First-principles data

When a P vacancy (V(P)) in SnNa₂K₃P₃ in Cmce, No. 64 (Wyckoff site 16g, x = 0.16, y = 0.22, z = 0.6) is calculated with r²SCAN+rVV10 with HSE06 band edges (remark: further charges may be stable), the E(2+/+) - E_VBM is 0.02 eV, the E_CBM - E(2+/+) is 1.81 eV, the E(+/0) - E_VBM is 1.44 eV and the E_CBM - E(+/0) is 0.38 eV.
We ran r²SCAN with HSE06 band edges on a Ga interstitial (Gaᵢ) in AlGa₇P₈ in F4̄3m, No. 216 (remark: further charges may be stable) and found that its E(+/0) - E_VBM is 2.23 eV and its E_CBM - E(+/0) is 0.04 eV.